Within r²SCAN+rVV10, Al2CdI8 (No. 12) is found to have a principal component of the electric field gradient at the cadmium site of 3.50 ×10²¹ V/m², an EFG asymmetry (Cd) of 0.15, a principal component of the electric field gradient at the aluminum site of -1.01 ×10²¹ V/m², an EFG asymmetry (Al) of 0.71, a magnitude of the Al quadrupole coupling constant of 3.57 MHz and a max. NQR freq. (Al) of 0.991 MHz.